Computed values

Calculations on Zr4Mo2Sn3C3 [C2/c] with r²SCAN yield a plasma frequency of 3.09 eV, a rms Fermi velocity of 3.47 ×10⁵ m/s, a resistivity times mean free path of 19.9 ×10⁻¹⁶ Ω m², a lowest plasma frequency of 1.88 eV, a highest plasma frequency of 3.66 eV and a resistivity times mean free path along best axis of 14.7 ×10⁻¹⁶ Ω m². Calculations on Mn3Si4 (manganese silicide) [I4/mmm, #139] with r²SCAN yield a plasma frequency of 2.87 eV, a rms Fermi velocity of 2.81 ×10⁵ m/s, a resistivity times mean free path of 19.4 ×10⁻¹⁶ Ω m², a lowest plasma frequency of 1.26 eV, a highest plasma frequency of 3.40 eV and a resistivity times mean free path along best axis of 14.1 ×10⁻¹⁶ Ω m². With r²SCAN+rVV10, we obtain for NaCuScTe3 [P21/m] a plasma frequency of 2.59 eV, a rms Fermi velocity of 4.64 ×10⁵ m/s, a resistivity times mean free path of 37.1 ×10⁻¹⁶ Ω m², a lowest plasma frequency of 0.44 eV, a highest plasma frequency of 3.45 eV and a resistivity times mean free path along best axis of 21.0 ×10⁻¹⁶ Ω m². Calculations on YBC [C2/m, #12] with r²SCAN yield a plasma frequency of 4.06 eV, a rms Fermi velocity of 6.54 ×10⁵ m/s, a resistivity times mean free path of 20.3 ×10⁻¹⁶ Ω m², a lowest plasma frequency of 3.33 eV, a highest plasma frequency of 5.13 eV and a resistivity times mean free path along best axis of 14.0 ×10⁻¹⁶ Ω m². Calculations on Ni8Si2As [C2/m, #12] with r²SCAN yield a plasma frequency of 3.98 eV, a rms Fermi velocity of 3.42 ×10⁵ m/s, a resistivity times mean free path of 11.4 ×10⁻¹⁶ Ω m², a lowest plasma frequency of 3.14 eV, a highest plasma frequency of 4.34 eV and a resistivity times mean free path along best axis of 9.57 ×10⁻¹⁶ Ω m². With r²SCAN, we obtain for Er5Au2Sb [I4/mcm] a plasma frequency of 2.25 eV, a rms Fermi velocity of 2.56 ×10⁵ m/s, a resistivity times mean free path of 26.9 ×10⁻¹⁶ Ω m², a lowest plasma frequency of 2.02 eV, a highest plasma frequency of 2.65 eV and a resistivity times mean free path along best axis of 21.0 ×10⁻¹⁶ Ω m². Calculations on Sc2Pd2Ge3 [Cmcm] with r²SCAN yield a plasma frequency of 2.53 eV, a rms Fermi velocity of 2.97 ×10⁵ m/s, a resistivity times mean free path of 26.1 ×10⁻¹⁶ Ω m², a lowest plasma frequency of 1.96 eV, a highest plasma frequency of 3.22 eV and a resistivity times mean free path along best axis of 17.9 ×10⁻¹⁶ Ω m². Calculations on K2CrPN4 [I-4, #82] with r²SCAN yield a plasma frequency of 0.65 eV, a rms Fermi velocity of 1.96 ×10⁵ m/s, a resistivity times mean free path of 244 ×10⁻¹⁶ Ω m², a lowest plasma frequency of 0.43 eV, a highest plasma frequency of 0.73 eV and a resistivity times mean free path along best axis of 201 ×10⁻¹⁶ Ω m².